First-principles data

Within Eliashberg theory (on r2SCAN's linear response, with PBEsol's spin-orbit correction), RbAuPb2 [Cmcm, No. 63] is found to have a r2SCAN electronic specific heat coefficient γ, including any spin-orbit correction of 4.63 mJ/(mol K²), a Tc (anisotropic Eliashberg, r2SCAN, any SOC correction included) of 0.6 K, a λe-ph of 0.525, a Tc (iso. Eliashberg, r2SCAN, incl. any SOC correction) of 0.5 K, a r2SCAN London penetration depth λL in the clean limit, including any SOC correction of 91 nm and a ξ0 (clean limit, r2SCAN + any SOC correction) of 891 nm.
Within r2SCAN with the coupling to phonons, AgCd5 [Cm, No. 8] is found to have a r2SCAN electronic specific heat coefficient γ, including any spin-orbit correction of 3.64 mJ/(mol K²).
Ti3GeN2 [P6_3/mmc, No. 194] was studied in r2SCAN with the coupling to phonons, where its r2SCAN electronic specific heat coefficient γ, including any spin-orbit correction equals 9.03 mJ/(mol K²).
LiSc4Al3 [R-3m, No. 166] was studied in r2SCAN with the coupling to phonons, where its r2SCAN electronic specific heat coefficient γ, including any spin-orbit correction equals 14.50 mJ/(mol K²).
Within r2SCAN with the coupling to phonons, KRhAs [P4/nmm, No. 129] is found to have a r2SCAN electronic specific heat coefficient γ, including any spin-orbit correction of 5.60 mJ/(mol K²).
Within r2SCAN with the coupling to phonons, NaCl-type scandium monoselenide (spin-orbit: if heavy) is found to have a r2SCAN electronic specific heat coefficient γ, including any spin-orbit correction of 6.94 mJ/(mol K²).
Na2Au2Sn [C2/c] was studied in Eliashberg theory (on r2SCAN's linear response, with PBEsol's spin-orbit correction), where its r2SCAN electronic specific heat coefficient γ, including any spin-orbit correction equals 5.26 mJ/(mol K²), its Tc (anisotropic Eliashberg, r2SCAN, any SOC correction included) equals 0.5 K, its λe-ph equals 0.54, its Tc (isotropic Migdal–Eliashberg) equals 0.5 K, its r2SCAN London penetration depth λL in the clean limit, including any SOC correction equals 63 nm and its ξ0 (clean limit, r2SCAN + any SOC correction) equals 1232 nm.
Within r2SCAN with the coupling to phonons, MgZr3Tc8 [P3m1, No. 156] (spin-orbit: if heavy) is found to have a r2SCAN electronic specific heat coefficient γ, including any spin-orbit correction of 50.73 mJ/(mol K²).
Within r2SCAN with the coupling to phonons, Sc8N5 [R-3m, No. 166] (spin-orbit: if heavy) is found to have a r2SCAN electronic specific heat coefficient γ, including any spin-orbit correction of 20.32 mJ/(mol K²).
Sc4ZrN4 [I4/m] was studied in r2SCAN with the coupling to phonons, where its r2SCAN electronic specific heat coefficient γ, including any spin-orbit correction equals 6.82 mJ/(mol K²).
Sc2Cu2Zn15 [R-3m, No. 166] was studied in r2SCAN with the coupling to phonons, where its r2SCAN electronic specific heat coefficient γ, including any spin-orbit correction equals 23.77 mJ/(mol K²).
Ag7Au2 [P-31m, No. 162] was studied in Eliashberg theory (on r2SCAN's linear response, with PBEsol's spin-orbit correction), where its r2SCAN electronic specific heat coefficient γ, including any spin-orbit correction equals 6.44 mJ/(mol K²), its Tc (anisotropic Eliashberg, r2SCAN, any SOC correction included) equals 0.0 K, its EPC constant λ (r2SCAN, SOC-corrected where applicable) equals 0.17, its Tc (iso. Eliashberg, r2SCAN, incl. any SOC correction) equals 0.0 K, its twice the first moment of the Eliashberg function α²F(ω) equals 25.5 meV² and its ω_log (r2SCAN, with any SOC correction) equals 10.6 meV.
Within Eliashberg theory (on r2SCAN's linear response, with PBEsol's spin-orbit correction), Y3IrAl3Ge2 [P-62m, No. 189] is found to have a r2SCAN electronic specific heat coefficient γ, including any spin-orbit correction of 6.72 mJ/(mol K²), a Tc (anisotropic Eliashberg, r2SCAN, any SOC correction included) of 0.0 K, a λe-ph of 0.29, a Tc (isotropic Migdal–Eliashberg) of 0.0 K, an electron–phonon coupling constant times mean square phonon energy (r2SCAN, including any spin–orbit correction) of 145 meV² and an ω_log (r2SCAN, with any SOC correction) of 18.9 meV.
Within r2SCAN with the coupling to phonons, CuS [R-3m] (spin-orbit: if heavy) is found to have a r2SCAN electronic specific heat coefficient γ, including any spin-orbit correction of 7.08 mJ/(mol K²).
Within r2SCAN with the coupling to phonons, Ti4P3S [P-3m1, No. 164] (spin-orbit: if heavy) is found to have a r2SCAN electronic specific heat coefficient γ, including any spin-orbit correction of 9.97 mJ/(mol K²).
Within r2SCAN with the coupling to phonons, YNi4In6 [I-42m, No. 121] is found to have a r2SCAN electronic specific heat coefficient γ, including any spin-orbit correction of 7.87 mJ/(mol K²).
LiPaPd6 [P4/mmm, No. 123] was studied in Eliashberg theory (on r2SCAN's linear response, with PBEsol's spin-orbit correction), where its r2SCAN electronic specific heat coefficient γ, including any spin-orbit correction equals 6.25 mJ/(mol K²), its Tc (anisotropic Eliashberg, r2SCAN, any SOC correction included) equals 0.0 K, its λe-ph equals 0.14, its Tc (isotropic Migdal–Eliashberg) equals 0.0 K, its electron–phonon coupling constant times mean square phonon energy (r2SCAN, including any spin–orbit correction) equals 39 meV² and its ω_log (r2SCAN, with any SOC correction) equals 13.3 meV.
BaZnIn [C2/m, No. 12] was studied in r2SCAN with the coupling to phonons, where its r2SCAN electronic specific heat coefficient γ, including any spin-orbit correction equals 12.38 mJ/(mol K²).